DFT results

rhombohedral AsI3 [R-3] was studied in r²SCAN+rVV10, where its mean Bader basin volume (As) equals 19.0 Å³ and its mean Bader basin volume (I) equals 43.9 Å³.

GeAsTe glass (atomic ratio Ge:As:Te = 30:27:43) was studied in r²SCAN with HSE06's shift (remark: a learned potential made the glass), where its refractive index at 1550 nm equals 4.255.

Within DFT (r2SCAN), orthorhombic ordered LaZr0.5Ti0.5Ir [Ibam] is found to have a volume of 23.7 Å³/atom.

Ga2AlP2As [Imm2] was studied in LMBJ, where its hole mass (harmonic mean over directions) equals 0.339 m_e.

a cubic PrPt2(100)/tetragonal Ba2OTe(001) junction was studied in r²SCAN+rVV10, where its shortest distance across equals 3.01 Å and its interface dipole equals 0.76 eV.

Within DFT (r2SCAN), orthorhombic NiCuAuZn [Pmmm] is found to have a states at the Fermi level per eV per atom of its element (Ni 3d) of 0.36, a states at the Fermi level per eV per atom of its element (Cu 3d) of 0.078, a states at the Fermi level per eV per atom of its element (Au 5d) of 0.046 and a states at the Fermi level per eV per atom of its element (Zn 3d) of 0.006.

Mo3Nb3Pt2 [R32] was studied in DFT (r2SCAN) (remark: doubtful), where its resistivity at 300 K equals 183.9 μΩ cm.

hexagonal Li3Ir2H9 [P63/mmc] was studied in r²SCAN+SOC, where its valence spin splitting equals 0.00 meV, its valence spin splitting coefficient α equals 0.00 eV Å, its conduction spin splitting equals 0.00 meV and its conduction spin splitting coefficient α equals 0.00 eV Å.

Within DFT (r2SCAN), rhombohedral InNbO3 [R-3] is found to have a formation energy of -2.29 eV/atom.

monoclinic CsRbTiSe2S [C2/m] was studied in r²SCAN+rVV10, where its quadrupole coupling size (Rb) equals 8.53 MHz, its highest NQR line (Rb) equals 4.52 MHz, its field gradient Vzz (Ti) equals 5.12 ×10²¹ V/m², its field gradient's asymmetry (Ti) equals 0.43, its quadrupole coupling size (Ti) equals 30.6 MHz and its highest NQR line (Ti) equals 6.43 MHz.

Within r²SCAN and r²SCAN+rVV10, orthorhombic Ba2YInSe5 [Cmc21] (remark: signs depend on the cell's orientation) is found to have a Pockels coefficient (r51) of 2.51 pm/V, a Pockels coefficient (r13) of 2.46 pm/V, a Pockels coefficient (r23) of -1.21 pm/V, a Pockels coefficient (r42) of -1.09 pm/V and a Pockels coefficient (r33) of -0.27 pm/V.

Within r²SCAN+SOC, orthorhombic Cu2O3 [Fdd2] (remark: The undoped crystal's own electrons and holes change the coefficient by 10 μV/K or more up to 10¹⁸ per cm³ at 300 K, up to 10²⁰ at 600 K and up to 10²¹ at 900 K, and the second set's often at heavier doping and lower temperature too. Those values, of which some even have their sign reversed, hang on the gap, and on giving electrons and holes the same relaxation time. r2SCAN usually makes a gap too narrow. HSE06 gives these bands a gap of 1.52 eV; The holes are so heavy that they may hop rather than move in bands, which the calculation assumes) is found to have a undoped Seebeck coefficient (c, 300 K) of -522 μV/K, a undoped Seebeck coefficient (c, 600 K) of -309 μV/K and a undoped Seebeck coefficient (c, 900 K) of -229 μV/K.

triclinic Y4Cu6MnS10 [P-1] was studied in DFT (r2SCAN), where its formation energy equals -1.34 eV/atom.

A (211) slab of tetragonal Sc4Ru2ZnAl [P4/mmm] was studied in DFT (r2SCAN), where its work function equals 3.41 eV.

Within DFT (r2SCAN), cubic Cs4TlPb3F12 [Im-3m] is found to have a mean Bader charge (Cs) of 0.92 e, a mean Bader charge (Tl) of 1.26 e, a mean Bader charge (Pb) of 1.60 e and a mean Bader charge (F) of -0.81 e.

tetragonal Zr2MnAl [P4/mmm] was studied in DFT (r2SCAN), where its states at the Fermi level equals 0.55 per eV per atom.

Within r²SCAN+rVV10, trigonal CsCu3S2 [P-3m1] is found to have a field gradient Vzz (Cs) of 1.64 ×10²¹ V/m², a field gradient's asymmetry (Cs) of 0.00, a quadrupole coupling size (Cs) of 0.136 MHz, a highest NQR line (Cs) of 0.029 MHz, a field gradient Vzz (Cu) of -8.61 ×10²¹ V/m² and a field gradient's asymmetry (Cu) of 0.01.

Within DFT (r2SCAN), tetragonal VMoPt4 [P4/mmm] is found to have a field gradient's asymmetry (V) of 0.00.

A (100) slab of orthorhombic InAl2N3 [Cmc21] (top layer InN, then Al, from the bulk band edges) was studied in DFT (r2SCAN), where its surface ionization energy equals 5.72 eV.

Within DFT (r2SCAN), delafossite AgAlO2 [R-3m] is found to have a band gap's slope at 300 K (by vibrations at a fixed lattice) of -0.29 meV/K, a band gap's zero point shift (by vibrations at a fixed lattice) of -235 meV and a band gap's shift at 300 K (by vibrations at a fixed lattice) of -282 meV.

Within DFT (r2SCAN), MgTcF6 [P-31c] is found to have a Neel temperature of 2.2 K, a mean field temperature of 4.4 K, a Curie Weiss temperature of -3.3 K, a magnon bandwidth of 0.80 meV, a fastest magnon speed of 0.46 km/s and a slowest magnon speed of 0.15 km/s.

tetragonal Ce2MgSi2 [P4/mbm] was studied in DFT (r2SCAN), where its density equals 4.98 g/cm³, its energy above competing phases equals -58 meV/atom, its cohesive energy equals 4.47 eV/atom and its states at Fermi level equals 0.86 per eV per atom.

trigonal CrMo2O8 [P-3m1] was studied in r²SCAN+rVV10, where its volume equals 14.1 Å³/atom.

hexagonal K3SmGa3B12S12I [P6322] was studied in DFT (r2SCAN), where its electrons per atom (filled shells, K 3p) equals 6.0, its band centre from the valence band top (filled shells, K 3p) equals -13.15 eV, its electrons per atom (filled shells, Sm 5d) equals 1.5, its electrons per atom (filled shells, Ga 4s) equals 1.0, its band centre from the valence band top (filled shells, Ga 4s) equals -6.93 eV and its electrons per atom (filled shells, Ga 4p) equals 1.6.